Calculated properties

| compound | symmetry | functional | bulk modulus [GPa] |
|---|---|---|---|
| Cu2SiTe3 | Fdd2 | PBEsol | 60 |
| CrMn2GeC | I4/mcm | r2SCAN | 113 |
| Y3Mg2Au3Sn | Amm2 | r2SCAN | 83 |
| ilmenite-type MnVO$_{3}$ | P-1, #2 | r2SCAN+U | 167 |